DFT results

Sc3InS6 (space group C2/c) (temperature: 900, bands: hse06, doping: 19) was studied in r²SCAN's bands fitted to HSE06's (with spin-orbit coupling), where its HSE06+SOC band gap of the bands used (negative for band overlap) equals 2.19 eV.